Computed values

With Stillinger-Weber (force field), we obtain for ordered HgSe0.8Te0.2 in I-4m2 a unit cell volume of 584.0 Å³ and a number of atoms in the cell of 20.
Calculations on Ti5Ge3C in P63/mcm with DFT-PBEsol yield a unit cell volume (Z = 2) of 253.9 Å³.
With DFT-HSE06, we obtain for ZnGa2SiAs4 in I-42m a unit cell volume of 356.6 Å³, a number of formula units Z of 2 and a volume per atom of 22.29 Å³.
Calculations on Pt4Au in C2/m with OFR2 yield a unit cell volume of 154.9 Å³ and a number of formula units Z of 2.
With WC, we obtain for B2 RuAl a unit cell volume (Z = 1) of 26.64 Å³.
Calculations on NiAs-type CrTe with DFT-HSE06 yield a unit cell volume of 94.82 Å³ and a number of atoms in the cell of 4.
With PET-MAD-S 1.6 (machine-learned potential), we obtain for Sc3Ga2Al3P8 in Cmm2 a unit cell volume (Z = 2) of 721.7 Å³ and a volume per atom of 22.55 Å³.
Calculations on LiCaF3 in R3c with r²SCAN+rVV10 yield a unit cell volume (hexagonal axes, 30 atoms) of 330.0 Å³.
With SevenNet-0 (machine-learned potential), we obtain for Ca2CoVO6 in P4/mmm a unit cell volume of 110.0 Å³ and a number of atoms in the cell of 10.
Calculations on Sm-type Li with MEAM (force field) yield a unit cell volume (hexagonal axes, 9 atoms) of 191.3 Å³ and a volume per atom of 21.26 Å³.
With DFT-HSE06, we obtain for Li2Ba2CeO5 in C2/m a unit cell volume (20 atoms) of 299.4 Å³.
Calculations on W2IrRu in Cmmm with optB88-vdW yield a unit cell volume of 120.5 Å³ and a number of formula units Z of 2.
Calculations on Cd2WNbN4 in P-6m2 with TPSS yield a unit cell volume (Z = 1) of 94.84 Å³ and a volume per atom of 11.85 Å³.
With DFT-r2SCAN, we obtain for PbZnSSe in Pmm2 a unit cell volume (4 atoms) of 113.0 Å³.
With PET-OMat-S (machine-learned potential), we obtain for Sb3Ga2PAs4 in Imm2 a unit cell volume of 569.5 Å³, a number of atoms in the cell of 20 and a volume per atom of 28.47 Å³.
With DFT-r2SCAN, we obtain for MnNi6In in P4/mmm a unit cell volume (8 atoms) of 95.59 Å³.
With PBE+U, we obtain for Na2VP2O8 in P4bm a unit cell volume (26 atoms) of 350.5 Å³.
With DFT-r2SCAN, we obtain for Na4Cd2CS2 in P4/mmm a unit cell volume (Z = 1) of 186.1 Å³.
With DFT-r2SCAN, we obtain for LaYTl2Te4 in P2/m a unit cell volume of 293.2 Å³ and a number of atoms in the cell of 8.
With r²SCAN+SOC, we obtain for K2AcLaSe4 in P2/m a unit cell volume of 268.4 Å³ and a number of atoms in the cell of 8.
Calculations on Nb2WTiC4 in Cm with DFT-PBEsol yield a unit cell volume (16 atoms) of 173.8 Å³.
Calculations on TiTa4Mn5 in P4/mmm with PET-OMat-S (machine-learned potential) yield a unit cell volume (Z = 1) of 141.4 Å³.
With DFT-r2SCAN, we obtain for Hg5S3SeTe in R3m a unit cell volume (hexagonal axes) of 854.9 Å³ and a number of formula units Z of 3.
With DFT-r2SCAN, we obtain for SrSiOS2 in P21/c a unit cell volume (20 atoms) of 477.8 Å³.